DFT results

crystal, symmetry, system, theory, remark, result
AlLa4Ge3, Pmm2, -, DFT-r2SCAN, -, volume per atom 27.6 Å³ per atom
RhScZnO4, Imma, -, DFT-r2SCAN, -, ΔEf -2.18 eV atom⁻¹
Ca2Mg5As3N2, I4/mmm, -, DFT-r2SCAN, -, stiffness matrix element C11 147 GPa; stiffness matrix element C12 54.0 GPa; stiffness matrix element C13 38.0 GPa; stiffness matrix element C33 136 GPa; stiffness matrix element C44 45.8 GPa; stiffness matrix element C66 71.3 GPa
Pt5SiSb, P4/mmm, -, DFT-r2SCAN, -, volume per atom 16.1 Å³ per atom
Ti4VO8, P1, -, DFT-HSE06, -, calculated minimum vertical gap between the valence and conduction bands 1.42 eV
MnSnP2O8, P21/m, -, r2SCAN+U, -, electron effective mass mn* (density of states) 0.64 m_0; electron effective density of states (Nc) at 300 K 1.3e+19 cm^-3; separation between the lowest conduction band and the next one of the same spin 1.01 eV; hole density-of-states effective mass 19 m_0; effective density of states at the valence band edge at 300 K 2.1e+21 cm^-3; splitting between the top valence band and the next same-spin band 0.14 eV
Mn6ScCa2Si6, I4/mmm, -, DFT-r2SCAN, -, "free-carrier plasma frequency 1.72 eV; RMS Fermi velocity 1.85 ×10⁵ m/s; ρ·λ 33.4 ×10⁻¹⁶ Ω m²; ħω_p,min 1.20 eV; largest principal plasma frequency 1.92 eV; product of bulk resistivity and mean free path (ρ0λ) along the optimal axis 26.9 ×10⁻¹⁶ Ω m²"
TcLa15O16Se4S8, Pm, -, DFT-r2SCAN, the magnetic order is undecided, net magnetic moment μ 0.09 μB per atom
FeMn2Cr, Fm-3m, -, DFT-r2SCAN, -, net magnetic moment μ 1.00 μB per atom
D019 Ti3Ga, P63/mmc, -, DFT-r2SCAN, -, λ at the reflectance dip 410 nm; minimum reflectance of the dip 49 %
AlLi3N2, Ia-3, Fe-on-Li substitution (Fe(Li)), DFT-HSE06, -, charge-state transition level (2+/+) referenced to the VBM 1.03 eV; charge-state transition level (2+/+) under the CBM 3.12 eV; charge-state transition level (+/0) referenced to the VBM 3.02 eV; charge-state transition level (+/0) under the CBM 1.13 eV
IrSiTe, P21/c, -, HSE06 + SOC, -, intrinsic thermopower at 900 K 341 μV K⁻¹
SnZnTi, P63/mmc, -, PBEsol+DMFT, -, maximum dynamically screened moment of a d shell in the paramagnetic state 0.612 μB; instantaneous d-shell moment (maximum over sites) 1.788 μB; QP mass enhancement 1.485
CdGa4Bi4S, R3m, "temperature: 300, mass of: Ga, mass: 209.0", "Boltzmann equation in r2SCAN+rVV10, with Ga's mass set to 209", "without scattering by electrons; metallic, and in good metals electrons carry most of the heat; the lattice part leaves out scattering by electrons, so may be too high", "average lattice thermal conductivity at 300 K (BTE, r2SCAN) with the atomic mass of one element changed 5.08 W/(m·K); lattice thermal conductivity along the most conductive direction at 300 K (BTE, r2SCAN, atomic mass of one element changed) 5.97 W/(m·K); minimum over directions of the lattice thermal conductivity κl at 300 K from r2SCAN Boltzmann transport with mass substitution on one element 3.28 W/(m·K); κL,max/κL,min at 300 K (r²SCAN, BTE, mass of one element modified) 1.82; isotopically pure average lattice thermal conductivity at 300 K (r2SCAN, BTE, one element's mass changed) 5.12 W/(m·K); BTE-calculated LTC along the a axis at 300 K using r2SCAN with one element assigned a different mass 5.97 W/(m·K)"
InTi2C MAX phase, -, -, DFT-r2SCAN, -, lowest q = 0 optical phonon frequency ν_opt (minus sign if imaginary) 67.22 cm^-1
TlZnSbCl6, P312, -, r2SCAN+rVV10, -, electron effective mass mn* (density of states) 2.2 m_0; electron effective density of states (Nc) at 300 K 8e+19 cm^-3; energy separation to the next conduction band 0.15 eV; effective mass of a hole (m*h) 2.4 m_0; hole density-of-states effective mass 2.3 m_0; effective density of states at the valence band edge at 300 K 8.9e+19 cm^-3
PbTl3Fr2, C2/c, -, DFT-r2SCAN, -, avg. Bader charge (Fr) 0.67 e; avg. Bader charge (Tl) -0.31 e; avg. Bader charge (Pb) -0.42 e
Ba3Si2As4, C2/c, "Se-on-As substitution (Se(As)), frac. coords [0.24, 0.43, 0.25], Wyckoff symbol 8f", r2SCAN+rVV10 with HSE06 band edges, -, charge-state transition level (+/0) referenced to the VBM 1.31 eV; charge-state transition level (+/0) under the CBM 0.02 eV
BaAgAuBi2, P21/m, "(010) surface, ending in BaAgAuBi2 over BaAgAuBi2", r2SCAN+rVV10, -, average surface stress (fxx + fyy)/2 (positive in tension) 1.4 N/m
PbGeP2O8, C2/c, -, DFT-r2SCAN, -, root-mean-square displacement of Pb along one axis at 298 K 0.114 Å; root-mean-square displacement of Ge along one axis at 298 K 0.066 Å; root-mean-square displacement of P along one axis at 298 K 0.068 Å; root-mean-square displacement of O along one axis at 298 K 0.091 Å
MgCaSrF6, P-31c, -, DFT-HSE06, -, clamped-ion dielectric permittivity ε(∞) 1.94; refractive index 1.39; optical anisotropy Δn 0.018; reflectivity below the band gap 0.027; electronic polarizability αe 7.78 Å³ per formula unit
"PbHfO3/BaSnO3 heterojunction, (001) orientation, at the in-plane lattice constant of PbHfO3", -, -, a dielectric-dependent hybrid + SOC, -, valence band offset Ev(PbHfO3) − Ev(BaSnO3) 1.164 eV; calculated Eg(PbHfO3) 3.484 eV; calculated Eg(BaSnO3) 3.130 eV
Cu3AgNi2, P4/mmm, -, EAM (force field), doubtful: it relaxed to a cell whose proportions differ from the given one's by over 8%, K0 114 GPa
CsCuThTe3, Cmcm, elements: metals, r2SCAN+rVV10, -, ΔE for the lowest-energy site swap of two unlike atoms 2.27 eV